[r2SCAN+rVV10] V2Mo3O12 (space group P21/c): magnetic moment per formula unit = 0.00 μB
[PBE+D3(BJ)] VPtS2Se2 (space group P2/m) (remark: another spin order may be lower): magnetic moment per formula unit = 1.14 μB
[DFT (PBEsol)] PuRu2Si2 (space group Fmmm) (remark: not the ground state): magnetic moment per formula unit = 0.00 μB
[HSE12] InCr4NiSe8 (space group F-43m) (remark: doubtful; other calculations of this phase find no net moment): magnetic moment per formula unit = 10.93 μB
[r2SCAN meta-GGA] Mn2Ru3Al4 (space group P-3m1): magnetic moment per formula unit = 0.00 μB
[r2SCAN+rVV10] Mg3SnP2Se2 (space group P1): magnetic moment per formula unit = 0.00 μB
[HSE06 hybrid DFT] GaAl3O6 (space group P-1): magnetic moment per formula unit = 0.00 μB
[HSE06 hybrid DFT] Rb2HfSb2O6 (space group R-3m): magnetic moment per formula unit = 0.00 μB
[r2SCAN+rVV10] Sr2Nb5O9 (space group P4/mmm): magnetic moment per formula unit = 0.00 μB
[r2SCAN meta-GGA] Ir7Pt9BeSi7 (space group R3m): magnetic moment per formula unit = 0.00 μB
[BEEF-vdW] MnRh6In5 (space group Cmmm) (remark: other calculations of this phase find no net moment): magnetic moment per formula unit = 4.62 μB
[r2SCAN meta-GGA] ErFe3N4 (space group Pmn21) (remark: 4f moments left out): magnetic moment per formula unit = 0.00 μB
[r2SCAN meta-GGA] Sc3B5C (space group Amm2): magnetic moment per formula unit = 0.00 μB
[HSE06 hybrid DFT] EuAgAl3 (space group I4mm) (remark: another spin order may be lower): magnetic moment per formula unit = 7.08 μB
[r2SCAN+U] MnSnO4 (space group Cmmm): magnetic moment per formula unit = 0.00 μB
[r2SCAN meta-GGA] PbMgO3 (space group R3c): magnetic moment per formula unit = 0.00 μB
[r2SCAN meta-GGA] Ce2NpO6 (space group P-3m1) (remark: the magnetic order is undecided): magnetic moment per formula unit = 3.00 μB
[r2SCAN meta-GGA] Ni2Ru (space group P2/m) (remark: another spin order may be lower): magnetic moment per formula unit = 1.27 μB
[r2SCAN+rVV10] ZnInSbTe (space group R3m): magnetic moment per formula unit = 0.00 μB
[r2SCAN+rVV10] RbFe2Te3 (space group Cmcm): magnetic moment per formula unit = 0.00 μB
[r2SCAN meta-GGA] Nb6PtPb (space group F4132): magnetic moment per formula unit = 0.00 μB
[r2SCAN meta-GGA] TlMoO2F3 (space group P21): magnetic moment per formula unit = 0.00 μB
[DFT (PBE)] PbCaRu2O6 (space group I-42m): magnetic moment per formula unit = 0.45 μB
[r2SCAN meta-GGA] VMn3Rh4 (space group Pmmm): magnetic moment per formula unit = 14.13 μB